Computed values

We ran DFT (r2SCAN) on NdPd3S4 (Pm-3n) and found that its elastic constant (C11) is 161 GPa, its elastic constant (C12) is 87.9 GPa and its elastic constant (C44) is 32.4 GPa.

When monoclinic Mg2MoO4(SeO3) (P21, no. 4) is calculated with DFT (r2SCAN), the elastic constant (C46) is 5.6 GPa.

We ran DFT (r2SCAN) on CuPdSe2 (Pmna) and found that its elastic constant (C11) is 186 GPa, its elastic constant (C12) is 68.1 GPa, its elastic constant (C13) is 73.2 GPa, its elastic constant (C22) is 71.2 GPa, its elastic constant (C23) is 70.9 GPa and its elastic constant (C33) is 84.5 GPa.

We ran DFT (r2SCAN) on monoclinic RhTi2S4 (C2/m, no. 12) and found that its elastic constant (C11) is 177 GPa, its elastic constant (C12) is 69.6 GPa, its elastic constant (C13) is 70.5 GPa, its elastic constant (C22) is 200 GPa, its elastic constant (C23) is 71.9 GPa and its elastic constant (C33) is 188 GPa.